DFT results

Tl4BiCl7 [C2/m] by r2SCAN shifted to the HSE06 gap+SOC → calculated onset above band gap 0.18 eV, onset of direct absorption at 10 per μm 2.37 eV, direct absorption at 589 nm 0.69 per μm, efficiency of an ideal solar cell 0.5 μm thick by direct absorption 19.0 %
BaBiS2F [P4/nmm] by r2SCAN shifted to the HSE06 gap+SOC → calculated onset above band gap 0.01 eV, efficiency of an ideal solar cell 0.5 μm thick by direct absorption 26.5 %
AgCuF3 [I4/mmm] by r2SCAN shifted to the HSE06 gap → calculated onset above band gap 0.67 eV, onset of direct absorption at 10 per μm 3.66 eV, direct absorption at 589 nm 0.00 per μm, efficiency of an ideal solar cell 0.5 μm thick by direct absorption 2.6 %
YCoW2O8 [P2] by r2SCAN+U shifted to the HSE06 gap → calculated onset above band gap 0.10 eV, onset of direct absorption at 10 per μm 3.98 eV, direct absorption at 589 nm 5.7 per μm, efficiency of an ideal solar cell 0.5 μm thick by direct absorption 28.3 %
AgMgNiF6 [C2/c] by r2SCAN+U shifted to the HSE06 gap → calculated onset above band gap 0.08 eV, onset of direct absorption at 10 per μm 2.27 eV, direct absorption at 589 nm 0.60 per μm, efficiency of an ideal solar cell 0.5 μm thick by direct absorption 19.3 %
Sr2NiN2 [I4/mmm] by r2SCAN shifted to the HSE06 gap → calculated onset above band gap 0.26 eV, onset of direct absorption at 10 per μm 3.10 eV, direct absorption at 589 nm 0.00 per μm, efficiency of an ideal solar cell 0.5 μm thick by direct absorption 6.3 %
Cs2K2RuO4 [C2/m] by r2SCAN shifted to the HSE06 gap → calculated onset above band gap 0.13 eV, onset of direct absorption at 10 per μm 3.59 eV, direct absorption at 589 nm 1.4 per μm, efficiency of an ideal solar cell 0.5 μm thick by direct absorption 8.0 %
GdDyCu2O2Se2 [P4mm] by r2SCAN shifted to the HSE06 gap (remark: 4f levels left out) → calculated onset above band gap 0.05 eV, onset of direct absorption at 10 per μm 3.10 eV, direct absorption at 589 nm 0.00 per μm, efficiency of an ideal solar cell 0.5 μm thick by direct absorption 12.4 %
PuBr2Cl6 [C2/c] by r2SCAN+rVV10 shifted to the HSE06 gap → calculated onset above band gap 0.46 eV, onset of direct absorption at 10 per μm 3.93 eV, direct absorption at 589 nm 1.3 per μm, efficiency of an ideal solar cell 0.5 μm thick by direct absorption 19.6 %
Pb2EuSbO6 [R-3] by r2SCAN shifted to the HSE06 gap → calculated onset above band gap 0.10 eV, onset of direct absorption at 10 per μm 2.72 eV, direct absorption at 589 nm 0.00 per μm, efficiency of an ideal solar cell 0.5 μm thick by direct absorption 9.9 %
BaCuTaSe4 [P21/m] by r2SCAN+rVV10 shifted to the HSE06 gap → calculated onset above band gap 0.52 eV, onset of direct absorption at 10 per μm 2.76 eV, direct absorption at 589 nm 0.15 per μm, efficiency of an ideal solar cell 0.5 μm thick by direct absorption 14.1 %
LiP7 [I41/acd] by r2SCAN shifted to the HSE06 gap → calculated onset above band gap 0.10 eV, onset of direct absorption at 10 per μm 2.61 eV, direct absorption at 589 nm 0.00 per μm, efficiency of an ideal solar cell 0.5 μm thick by direct absorption 12.5 %
CdAt2 [R-3m] by r2SCAN+rVV10 shifted to the HSE06 gap → calculated onset above band gap 0.27 eV, onset of direct absorption at 10 per μm 3.33 eV, direct absorption at 589 nm 0.00 per μm, efficiency of an ideal solar cell 0.5 μm thick by direct absorption 12.7 %
Tl2AgUSe4 [P2/m] by r2SCAN+rVV10 shifted to the HSE06 gap → calculated onset above band gap 0.14 eV, onset of direct absorption at 10 per μm 1.47 eV, direct absorption at 589 nm 23 per μm, efficiency of an ideal solar cell 0.5 μm thick by direct absorption 25.1 %
Ba2Nb3WO12 [R-3m] by r2SCAN+U shifted to the HSE06 gap → calculated onset above band gap 0.33 eV, onset of direct absorption at 10 per μm 3.85 eV, direct absorption at 589 nm 0.96 per μm, efficiency of an ideal solar cell 0.5 μm thick by direct absorption 15.6 %
Na4Ag2AsP [Amm2] by r2SCAN shifted to the HSE06 gap → calculated onset above band gap 0.33 eV, onset of direct absorption at 10 per μm 1.75 eV, direct absorption at 589 nm 29 per μm, efficiency of an ideal solar cell 0.5 μm thick by direct absorption 26.7 %